WMo4Si3 [I4/mcm] / PET-OMat-S (machine-learned potential) (remark: without LO-TO splitting) / highest-frequency Γ mode without LO–TO splitting: 454 cm-1
strontium copper cobalt nitride Sr2CuCoN2 [P4_2/mnm], (1 1 2) slab / DFT-r2SCAN / surface energy per unit area: 1.06 J/m2
Cs3GeF7 [P4/mbm], hole-type charge carriers / r2SCAN + SOC / thermopower at 300 K for a doping level of 1e+18 cm⁻³: 799 μV/K / thermopower at 300 K for a doping level of 1e+19 cm⁻³: 600 μV/K / thermopower at 300 K for a doping level of 1e+20 cm⁻³: 402 μV/K / thermopower at 300 K for a doping level of 1e+21 cm⁻³: 200 μV/K
cubic double perovskite strontium aluminum niobate / HSE06+BSE / binding energy E_b of the lowest-energy direct exciton: 0.751 eV / refractive index at 589 nm including excitonic effects: 2.186